Computed values

DFT (r2SCAN) gives the Ta-Nb-Ir compound Ta$_3$Nb$_2$Ir$_{15}$ (P4/mmm, no. 123) a shear elastic modulus of 228 GPa and a Young's modulus of elasticity of 561 GPa.
N12 gives Si at the Ge position ($\mathrm{Si_{Ge}}$) (next to 6 Co and 3 Ti) in titanium cobalt germanide (TiCoGe) (P31m, no. 157) (site fraction 1/9) an average DOS within approximately ±0.4 eV of the Fermi level of 0.838 states/eV per atom, a spin polarization ratio near the Fermi energy of 1.16 %, a M$_{tot}$ per cell of 0.624 μ_B and a largest local spin magnetic moment μ$_{spin}$ of 0.088 μ_B.
r2SCAN+rVV10, against HSE06's band edges predicts that As at the Te position ($\mathrm{As_{Te}}$) in magnesium cadmium telluride (MgCdTe$_2$) (P-4m2, no. 115) has an acceptor level position above E$_v$ of 0.62 eV and a depth of the deepest CTL from the closest band edge of 0.62 eV.
MACE-MPA-0 (machine-learned potential) gives BaCuSn (P63/mmc) a mean atomic volume of 30.5 Å³ per atom.